Computed values

r²SCAN predicts that tetragonal CdTl2GeTe4 (I-42m) has a bulk modulus of 23 GPa. r²SCAN predicts that rhombohedral cadmium carbodiimide (R-3m) has a bulk modulus of 99 GPa. GGA-PBEsol predicts that cubic ordered K0.5Na1.5O (Pn-3m) has a bulk modulus of 42 GPa. PET-OMat-S (machine-learned potential) gives tetragonal Al2CuPt (P4/mmm) a bulk modulus of 151 GPa.